First-principles data

calcium antimonide (Ca3Sb2) in No. 164 | r²SCAN | cell volume (Z = 1) 170.0 Å³
berndtite (tin disulfide) in No. 164 | GGA-PBE | cell volume (3 atoms) 82.80 Å³
Mg4Rh2PtAu in R-3m | PET-OMAD-S (machine-learned potential) | cell volume (hexagonal axes, Z = 3) 364.1 Å³
PdOsCl7 in No. 131 | r²SCAN | cell volume 493.9 Å³ | number of atoms in the cell 18